Calculated properties

r2SCAN run on Sc3RuIn3Sn2 (#189), 119Sn Mössbauer parameters finished: Sn Mössbauer isomer shift with respect to CaSnO3 or SnO2 = 1.77 mm/s, nuclear quadrupole splitting of Sn = 0.74 mm/s, electric field gradient Vzz at Sn = -8.98 ×10²¹ V/m², EFG asymmetry parameter η at the Sn site = 0.00
r2SCAN run on Pd5Sn2 (#72), 119Sn Mössbauer parameters finished: Sn Mössbauer isomer shift with respect to CaSnO3 or SnO2 = 1.57 mm/s, nuclear quadrupole splitting of Sn = 0.58 mm/s, electric field gradient Vzz at Sn = -6.96 ×10²¹ V/m², EFG asymmetry parameter η at the Sn site = 0.27
r2SCAN run on Ba3In2Sn2 (C2/m), 119Sn Mössbauer spectrum finished: Sn Mössbauer isomer shift with respect to CaSnO3 or SnO2 = 2.07 mm/s, nuclear quadrupole splitting of Sn = -1.54 mm/s, electric field gradient Vzz at Sn = 16.5 ×10²¹ V/m², EFG asymmetry parameter η at the Sn site = 0.90
r2SCAN run on La2Pt4SnSb3 (P-4m2), 119Sn Mössbauer spectrum finished: Sn Mössbauer isomer shift with respect to CaSnO3 or SnO2 = 1.85 mm/s, nuclear quadrupole splitting of Sn = 1.06 mm/s, electric field gradient Vzz at Sn = -12.7 ×10²¹ V/m², EFG asymmetry parameter η at the Sn site = 0.00
r2SCAN run on Hf6AuSn (Pm-3), 119Sn Mössbauer spectrum finished: Sn Mössbauer isomer shift with respect to CaSnO3 or SnO2 = 1.47 mm/s, nuclear quadrupole splitting of Sn = 0.00 mm/s
r2SCAN run on AgInSn (#46), 119Sn Mössbauer parameters finished: Sn Mössbauer isomer shift with respect to CaSnO3 or SnO2 = 2.67 mm/s, nuclear quadrupole splitting of Sn = 0.36 mm/s, electric field gradient Vzz at Sn = -3.88 ×10²¹ V/m², EFG asymmetry parameter η at the Sn site = 0.84
r²SCAN+rVV10 run on LaCuSnSe3 (#11), 119Sn Mössbauer parameters finished: Sn Mössbauer isomer shift with respect to CaSnO3 or SnO2 = 3.86 mm/s, nuclear quadrupole splitting of Sn = 0.70 mm/s, electric field gradient Vzz at Sn = -8.47 ×10²¹ V/m², EFG asymmetry parameter η at the Sn site = 0.01
r2SCAN run on Ti2SnC MAX phase (P63/mmc), 119Sn Mössbauer spectrum finished: Sn Mössbauer isomer shift with respect to CaSnO3 or SnO2 = 2.04 mm/s, nuclear quadrupole splitting of Sn = 2.44 mm/s, electric field gradient Vzz at Sn = -29.5 ×10²¹ V/m², EFG asymmetry parameter η at the Sn site = 0.00
r2SCAN run on MgCoRuSn (#216), 119Sn Mössbauer parameters finished: Sn Mössbauer isomer shift with respect to CaSnO3 or SnO2 = 1.22 mm/s, nuclear quadrupole splitting of Sn = 0.00 mm/s, electric field gradient Vzz at Sn = 0.011 ×10²¹ V/m², EFG asymmetry parameter η at the Sn site = 0.00
r2SCAN run on Zr2Co3Sn (#194), 119Sn Mössbauer parameters finished: Sn Mössbauer isomer shift with respect to CaSnO3 or SnO2 = 1.41 mm/s, nuclear quadrupole splitting of Sn = -0.06 mm/s, electric field gradient Vzz at Sn = 0.73 ×10²¹ V/m², EFG asymmetry parameter η at the Sn site = 0.00
r²SCAN+rVV10 run on ScSnSe3 (#36), 119Sn Mössbauer parameters finished: Sn Mössbauer isomer shift with respect to CaSnO3 or SnO2 = 2.51 mm/s, nuclear quadrupole splitting of Sn = -0.28 mm/s, electric field gradient Vzz at Sn = 2.99 ×10²¹ V/m², EFG asymmetry parameter η at the Sn site = 0.95
r2SCAN run on Sc6Mg5Sn (#65), 119Sn Mössbauer parameters finished: Sn Mössbauer isomer shift with respect to CaSnO3 or SnO2 = 1.76 mm/s, nuclear quadrupole splitting of Sn = -0.11 mm/s, electric field gradient Vzz at Sn = 1.32 ×10²¹ V/m², EFG asymmetry parameter η at the Sn site = 0.26
r2SCAN run on CaSnGe2O6 (#15), 119Sn Mössbauer parameters finished: Sn Mössbauer isomer shift with respect to CaSnO3 or SnO2 = 3.14 mm/s, nuclear quadrupole splitting of Sn = 2.10 mm/s, electric field gradient Vzz at Sn = -25.2 ×10²¹ V/m², EFG asymmetry parameter η at the Sn site = 0.14
r²SCAN+rVV10 run on TiSnS2 (#156), 119Sn Mössbauer parameters finished: Sn Mössbauer isomer shift with respect to CaSnO3 or SnO2 = 3.11 mm/s, nuclear quadrupole splitting of Sn = -1.43 mm/s, electric field gradient Vzz at Sn = 17.3 ×10²¹ V/m², EFG asymmetry parameter η at the Sn site = 0.00
r2SCAN run on PdPtCuSn (#216), 119Sn Mössbauer parameters finished: Sn Mössbauer isomer shift with respect to CaSnO3 or SnO2 = 1.25 mm/s, nuclear quadrupole splitting of Sn = 0.00 mm/s
r²SCAN+rVV10 run on Sr2SnBi2 (#127), 119Sn Mössbauer parameters finished: Sn Mössbauer isomer shift with respect to CaSnO3 or SnO2 = 2.70 mm/s, nuclear quadrupole splitting of Sn = 1.51 mm/s, electric field gradient Vzz at Sn = -18.2 ×10²¹ V/m², EFG asymmetry parameter η at the Sn site = 0.00